First-principles data

Crystal, Symmetry, Theory, Result
Zr₃NbC₄, R3̄m, DFT-r2SCAN, average frequency weighted by the Zr partial VDOS 218 cm⁻¹; average frequency weighted by the Nb partial VDOS 182 cm⁻¹; average frequency weighted by the C partial VDOS 536 cm⁻¹
BaPbGeO₄, P2₁2₁2₁, DFT-r2SCAN, average frequency weighted by the Ba partial VDOS 105 cm⁻¹; average frequency weighted by the Pb partial VDOS 83 cm⁻¹; average frequency weighted by the Ge partial VDOS 292 cm⁻¹; average frequency weighted by the O partial VDOS 395 cm⁻¹